{"formula": "LaAgAuIn", "sg": "F4̄3m", "xc": "r²SCAN", "per-atom electron population of the occupied La(5d) states": 2.4, "occupied La 5d band center relative to the Fermi level [eV]": -2.47, "per-atom electron population of the occupied La(4f) states": 0.2, "occupied La 4f band center relative to the Fermi level [eV]": -2.48, "per-atom electron population of the occupied Ag(4d) states": 9.7, "occupied Ag 4d band center relative to the Fermi level [eV]": -4.97}
{"formula": "Ca₄Nb₂O₉ (103̄)", "sg": "P2₁/c", "xc": "r²SCAN", "surface ionisation energy [eV]": 5.94}
{"formula": "Ba₂Fe₂O₅", "sg": "P4/mmm", "xc": "r²SCAN+U", "avg. Bader charge (Ba) [e]": 1.55, "avg. Bader charge (Fe) [e]": 1.78, "avg. Bader charge (O) [e]": -1.33}
{"formula": "CsW₃Cl₉", "sg": "P3̄", "xc": "r²SCAN+U+rVV10", "net magnetization [μB/atom]": 0.00}
{"formula": "LaPtPb₂Si", "sg": "I4mm", "case": "-1.2% uniaxial strain parallel to [110]", "xc": "r²SCAN", "DOS within ~0.2 eV of EF [states/eV per atom]": 0.276, "elastic strain energy [meV/atom]": 0.799, "σ_uniaxial (tensile > 0) [GPa]": -0.937}
{"formula": "ZrCr6Ge6", "sg": "P6/mmm", "case": "(10-11) surface, 11.5 Å film", "xc": "LDA", "work function [eV]": 4.53}
{"formula": "Ca₂MnCu₃Ge₄", "sg": "P4̄m2", "xc": "r²SCAN", "elastic constant C11 [GPa]": 123, "elastic constant C12 [GPa]": 53.5, "elastic constant C13 [GPa]": 66.0, "elastic constant C33 [GPa]": 129, "elastic constant C44 [GPa]": 41.0, "elastic constant C66 [GPa]": 40.8}
{"formula": "RhCo₂Ni₃Al₆", "sg": "P4mm", "case": "iridium at the rhodium position (Ir_Rh), 1 out of 4", "xc": "BEEF-vdW", "DOS within ~0.4 eV of EF [states/eV per atom]": 0.441, "spin polarization near EF [%]": 6.25, "highest spin magnetic moment among all atomic sites [Bohr magnetons]": 0.276}
{"formula": "zircon-type CaCrO₄", "xc": "r²SCAN", "net magnetization [μB/atom]": 0.00}
{"formula": "CsSmCdSe₃", "sg": "Cmcm", "case": "r2SCAN+rVV10 optimized structure", "xc": "G0W0 from HSE06", "remark": "4f levels left out", "computed Eg [eV]": 3.81, "observed": "band gap = 2.45 eV (single crystal, (001) face)"}
{"formula": "AlPS₄", "sg": "P222", "xc": "r²SCAN and r²SCAN+rVV10", "remark": "signs depend on the cell's orientation", "r52 Pockels coefficient [pm/V]": 0.39, "r41 Pockels coefficient [pm/V]": 0.16, "r63 Pockels coefficient [pm/V]": 0.12}
{"formula": "Ba₃MnGe₂O₈", "sg": "P3̄m1", "xc": "r²SCAN+U shifted to the HSE06 gap", "ordinary refractive index at 589 nm": 1.87, "refractive index for 589 nm light polarised parallel to the c-axis": 1.93}
{"formula": "Nb2N3", "sg": "Ia-3", "xc": "r²SCAN", "remark": "the magnetic order is undecided", "net magnetization [μB/atom]": 0.07}
{"formula": "antifluorite Mg₂Ge", "sg": "Fm3̄m", "xc": "HSE06", "computed min. direct gap [eV]": 1.75, "computed band gap with SOC [eV]": 0.44, "observed": "smallest direct gap = 1.64 eV (antifluorite, E0 transition at k = 0, tentative assignment, electroreflectance), band gap = 0.57 eV"}
{"formula": "PbS₂", "case": "film, in (010) orientation,, thickness of about 10 Å, with substitution of the outermost Pb by Mn", "xc": "HSE06", "remark": "doubtful", "electron affinity [eV]": 4.60}
{"formula": "Sr₂CrSbO₆", "sg": "P2₁/c", "xc": "r²SCAN+U", "density ρ [g/cm3]": 6.03}
{"formula": "Ba₂La₂O₂Se₃", "sg": "C2/m", "xc": "PBEsol", "bulk modulus [GPa]": 45}
{"formula": "ThNiSn", "sg": "F-43m", "xc": "r²SCAN", "frequency ω of the strongest infrared-active mode [cm^-1]": 142, "intensity of the strongest IR band [km/mol]": 309, "combined IR intensity of all vibrational modes [km/mol]": 435, "highest polar longitudinal optical phonon frequency [cm^-1]": 160}
{"formula": "scheelite CaWO₄", "xc": "vdW-DF2", "unit-cell parameter a [Å]": 5.353, "c [Å]": 11.669, "observed": "a = 5.243, c = 11.374 Å (scheelite)"}
{"formula": "V₅MoCr₄", "sg": "P4/mmm", "xc": "r²SCAN", "per-atom electron population of the occupied V(3d) states": 3.9, "occupied V 3d band center relative to the Fermi level [eV]": -1.57, "per-atom electron population of the occupied Mo(4d) states": 5.4, "occupied Mo 4d band center relative to the Fermi level [eV]": -2.25, "per-atom electron population of the occupied Cr(3d) states": 5.2, "occupied Cr 3d band center relative to the Fermi level [eV]": -1.60}
{"formula": "C₃H₁₂InN", "sg": "R3m", "xc": "PET-OMAD-S+D3(BJ) (machine-learned potential)", "volume per atom [Å^3/atom]": 10.1}
{"formula": "beta-BaB₂O₄", "xc": "r²SCAN", "spontaneous polarisation [μC/cm2]": 3.1, "upper limit of the energy barrier to polarisation reversal [meV/atom]": 22.8, "upper bound to the double-well depth of the polar distortion [meV/atom]": 12.4, "intrinsic coercive field Ec (upper bound) [MV/cm]": 358, "energy difference ΔE (non-polar reference minus polar structure) [meV/atom]": 12.4}
{"formula": "GeSeS", "sg": "P21/c", "case": "Dy on Ge's site, in the growth that favours it most", "xc": "r²SCAN+rVV10 with HSE06 band edges", "formation energy at the VBM for charge state +3 [eV]": 1.54, "formation energy at the VBM for charge state +1 [eV]": 1.56, "formation energy at the VBM for charge state 0 [eV]": 2.41, "formation energy at the VBM for charge state -1 [eV]": 3.30}
{"formula": "C₈H₅FeNO₂S", "sg": "P2₁/m", "xc": "r²SCAN+rVV10", "energy above the ground-state hull [meV/atom]": 332, "E_coh per atom [eV atom⁻¹]": 5.24, "density ρ [g/cm3]": 1.84}